Na2ZnSiSe4 (I-4, #82) by LDA → hole mass (harmonic mean over directions) 0.483 m_e